compound  space group  theory  volume of the conventional unit cell [Å³]  number of atoms in the cell
Ca2IrGaN  P4/mmm  PET-OMat-S (machine-learned potential)  97.70  5